Simulation summary

PbGe₃Se₃Te (space group P4/mmm)
functional: MACE-MPA-0 (machine-learned potential)
unit-cell volume (Z = 1): 208.2 Å³

LiVS₂ (space group P6₃/mmc)
functional: r²SCAN
unit-cell volume: 119.3 Å³
number of formula units Z: 2

Mn₅Co₄Ru (space group P4/mmm)
functional: r²SCAN
unit-cell volume: 119.0 Å³
number of formula units Z: 1

Ta₂O₅ (space group Pmm2)
functional: GGA-PBEsol
unit-cell volume: 173.5 Å³
number of atoms in the cell: 14
volume per atom: 12.39 Å³

CoNiGe₂ (space group P2₁/m)
functional: HSE
unit-cell volume (Z = 2): 100.5 Å³

Ca₂NH (space group R3̄m)
functional: LDA
unit-cell volume (hexagonal axes): 179.2 Å³
number of formula units Z: 3

VO2(M1) (space group P21/c)
functional: r2SCAN+U
unit-cell volume (12 atoms): 118.2 Å³

Hf3GeSi2N8 (space group Pm)
functional: GGA-PBEsol
unit-cell volume (Z = 1): 191.7 Å³
volume per atom: 13.69 Å³

B₄PN₃ (space group Imm2)
functional: r2SCAN+rVV10
unit-cell volume: 172.6 Å³
number of atoms in the cell: 16
volume per atom: 10.79 Å³

SPF3 (space group Pnma)
functional: SevenNet-0+D3(BJ) (machine-learned potential)
remark: doubtful: it relaxed to a cell whose proportions differ from the given one's by over 8%
unit-cell volume: 400.7 Å³
number of formula units Z: 4
volume per atom: 20.03 Å³

Cs₂LiTaSe₄ (space group Fddd)
functional: r2SCAN+rVV10
unit-cell volume (64 atoms): 2189 Å³
volume per atom: 34.21 Å³

NbW₃ (space group Immm)
functional: r²SCAN
unit-cell volume (8 atoms): 130.7 Å³

Tl2PbBr4 (space group Pbam)
functional: r2SCAN+rVV10
unit-cell volume (Z = 2): 498.3 Å³
volume per atom: 35.59 Å³

SrGaSb (space group P3m1)
functional: BEEF-vdW
unit-cell volume (3 atoms): 92.92 Å³

RhVO₄ (space group Cmcm)
functional: r²SCAN
unit-cell volume: 247.0 Å³
number of atoms in the cell: 24
volume per atom: 10.29 Å³

WMo₂ (space group Fmmm)
functional: GGA-PBE
unit-cell volume: 191.2 Å³
number of formula units Z: 4
volume per atom: 15.94 Å³

Zn₃Ag (space group Cmmm)
functional: r2SCAN+SOC
unit-cell volume (Z = 2): 118.9 Å³
volume per atom: 14.86 Å³

SrIr₃Ge₃ (space group I4/mmm)
functional: r²SCAN
unit-cell volume: 552.4 Å³
number of atoms in the cell: 28

V₃NiB₅ (space group Cmcm)
functional: r²SCAN
unit-cell volume: 301.0 Å³
number of formula units Z: 4
volume per atom: 8.360 Å³

Zr₂MnRh (space group P4/mmm)
functional: r²SCAN
unit-cell volume (Z = 1): 71.32 Å³

Ba₂Sr₆Ni (space group Fm3̄m)
functional: r2SCAN+rVV10
unit-cell volume: 1826 Å³
number of formula units Z: 4

Hf2O(AsO4)2 (space group Cmce)
functional: r²SCAN
unit-cell volume: 735.8 Å³
number of atoms in the cell: 52

ScIn₂Ga₂N₅ (space group R3m)
functional: GGA-PBEsol
unit-cell volume (hexagonal axes): 407.1 Å³
number of atoms in the cell: 30

Sc₂BAlN₄ (space group R3m)
functional: GGA-PBE
unit-cell volume (hexagonal axes, 24 atoms): 222.3 Å³